Computed values

r2SCAN+rVV10 run on BaPd(010) (Cmcm)/Zr2Si(101) (I4/mcm) interface finished: work of separation = 1.35 J m-2, shortest interatomic distance across the interface = 2.48 Å, contact potential difference = -1.32 eV
DFT-PBEsol run on Mg2La3YO8 in Amm2 finished: hole effective mass (harmonic mean over directions) = 1.857 m0
DFT-r2SCAN run on AlCa3GaSi2 in Imm2, #44 finished: unscreened free-electron (Drude) plasma energy = 2.66 eV, smallest principal Drude plasma energy ħω_p = 1.09 eV, ħω of the lowest plasmon = 0.75 eV, interband absorption edge = 0.70 eV, transparency window width above the plasmon energy = 0.00 eV, fraction of incident sunlight absorbed by an opaque specimen = 58 %
DFT-r2SCAN run on amorphous zinc tin silicon indium oxide (Sn/(Zn+Sn+Si+In) = 0.28, Si/(Zn+Sn+Si+In) = 0.18, In/(Zn+Sn+Si+In) = 0.06) (remark: a learned potential made the glass) finished: ε(0) = 12.325
r2SCAN+rVV10 run on La5Sn3O in I4/mcm finished: V/N = 30.3 A^3/atom
DFT-HSE06 run on BiCl6CsFe in C2, #5 finished: maximum absolute local magnetic moment on Fe (atomic-sphere integration) = 3.63 Bohr magnetons
DFT-r2SCAN run on B2IrW2 in Immm, #71 finished: unscreened free-electron (Drude) plasma energy = 4.80 eV, smallest principal Drude plasma energy ħω_p = 3.83 eV, fraction of incident sunlight absorbed by an opaque specimen = 39 %, visible light transmittance of a 10 nm film = 17 %, width of the hyperbolic region = 0.00 eV, ⟨ε2^inter⟩ (800–2500 nm) = 41
r2SCAN+U run on Cl6LiPuRb2 in Fm-3m, #225 finished: magnitude of e²qQ/h at the Li site = 0.014 MHz, maximum lithium nuclear quadrupole resonance (NQR) frequency = 0.007 MHz, principal component of the electric field gradient at the chlorine site = 3.63 ×10²¹ V/m², Cl quadrupolar asymmetry parameter ηQ = 0.05, magnitude of e²qQ/h at the Cl site = 7.16 MHz, maximum chlorine nuclear quadrupole resonance (NQR) frequency = 3.58 MHz
DFT-r2SCAN run on CaSc2Ag3 in P4/mmm finished: Ca 3d PDOS at EF (states/eV/Ca atom) = 0.55, Sc 3d PDOS at EF (states/eV/Sc atom) = 1.05, Ag 4d PDOS at EF (states/eV/Ag atom) = 0.058
DFT-r2SCAN run on Ga2In7Sr3 in Cmmm, #65 finished: imaginary dielectric function ε2 (interband only) at 3 eV = 13, imaginary dielectric function ε2 (interband only) at 5 eV = 3.8
DFT-r2SCAN run on Ca2GePt in P2_1/m, #11 finished: principal component of the electric field gradient at the germanium site = 3.12 ×10²¹ V/m², magnitude of e²qQ/h at the Ge site = 14.8 MHz, maximum germanium nuclear quadrupole resonance (NQR) frequency = 2.36 MHz
DFT-r2SCAN run on ThSiO4 in P21/c finished: occupation n_6d per Th atom = 1.3, occupied Th 6d band center relative to the valence band maximum = -3.15 eV, occupation n_5f per Th atom = 0.5, occupied Th 5f band center relative to the valence band maximum = -2.05 eV, occupation n_3p per Si atom = 0.8, occupied Si 3p band center relative to the valence band maximum = -3.85 eV
r2SCAN+rVV10 run on Ni(111) (Fm-3m)/Ag2BaS2(0001) (P-3m1) interface finished: shortest interatomic distance across the interface = 2.63 Å, interface dipole barrier = 0.619 eV
r2SCAN with HSE06's shift run on amorphous SiC1.381 (ρ = 2.582 g/cm³) (remark: a learned potential made the glass; this method failed a lab check: refractive index) finished: refractive index at 633 nm = 2.841
rMS-RPBEl run on AgBiSSe in P3m1, #156 finished: enthalpy of formation = -0.15 eV/atom
DFT-HSE06 run on GaN, nearest-neighbor B_Ga–Ge_Ga pair (remark: shallow levels aren't counted) finished: sole stable charge state q = 1 e
DFT-r2SCAN run on GaMn3 in P4mm, #99 finished: color coordinate L* = 79, CIELAB a* = -1, b* (CIELAB color) = 4, C*ab = 4
DFT-r2SCAN run on GaSiY2 in P2_1/m, #11 finished: stiffness matrix element C11 = 171 GPa, stiffness matrix element C12 = 32.7 GPa, stiffness matrix element C13 = 45.5 GPa, stiffness matrix element C22 = 172 GPa, stiffness matrix element C23 = 47.5 GPa, stiffness matrix element C33 = 147 GPa
r2SCAN+rVV10 with HSE06 band edges run on Ni(111) (Fm-3m) on Rb2P3(111) (Fmmm) (remark: this method failed a lab check: a barrier's change between two metals on one substrate) finished: Schottky barrier height for electrons = 0.28 eV, Schottky barrier height for holes = 1.07 eV
DFT-r2SCAN run on MgSc3 in P6_3/mmc, #194 finished: saturation magnetic polarisation Js = 0.21 T, spin polarisation P(EF) = 23 %
DFT-HSE06 run on CuPRbS4 in I4/mcm, #140 finished: calculated smallest valence-to-conduction band separation at the same k-point = 1.95 eV
DFT-r2SCAN run on GaRu2Sc3 in P4/mmm, #123 finished: R(450 nm) = 44 %, R(550 nm) = 46 %, R(633 nm) = 48 %, R(650 nm) = 49 %
MACE-MPA-0 (machine-learned potential) run on Mn3Ni5Pt2(110) surface in Pmmm, #47, 8.4 Å film finished: surface energy = 1.63 J m-2
DFT-r2SCAN run on Co3Ni4(001) surface in I4/mmm, #139, terminated by Ni over Co and Ni finished: work function φ = 4.58 eV
DFT-r2SCAN run on Ni3Cu in Pmm2 finished: density of states at the Fermi level = 0.90 per eV per atom
r2SCAN+rVV10 run on Sr5In2Bi6 in Pbam finished: B0 = 33 GPa
HSE06+D3 run on Sb2Te3 in R-3m, #166 finished: calculated smallest valence-to-conduction band separation at the same k-point = 0.20 eV, crystal density = 6.84 g/cm3, formation energy ΔEcp relative to the most competing phases = -34 meV per atom; vs experiment: density 6.44 g/cm³ (tetradymite)
r2SCAN+U+rVV10 run on Cl8Fe2Sb in C2/m, #12 finished: site-averaged Fe spin moment (incl. induced contributions) = 4.5 Bohr magnetons
r2SCAN shifted to the HSE06 gap run on Li3Nb4O12 in P1, #1 finished: calculated energy difference ΔE (absorption onset minus band gap) = 0.09 eV, photon energy hν at the 10 per micron onset of direct absorption = 5.31 eV, α_dir(589 nm) = 0.45 per μm, ideal solar conversion efficiency of a 0.5 micron thick PV cell without phonon-assisted absorption = 18.6 %
DFT-HSE06 run on NbTi3C2 in Pm finished: enthalpy of formation = -0.73 eV/atom
r2SCAN with spin–orbit coupling run on C6H13FO5 in P2_1, #4 finished: valence-band spin splitting Δv = 0.00 meV, conduction-electron spin splitting = 0.00 meV
DFT-r2SCAN run on H4Mg2Ru in Cmcm, #63 finished: magnesium phonon band centre = 245 cm^-1, ruthenium phonon band centre = 194 cm^-1, hydrogen phonon band centre = 1063 cm^-1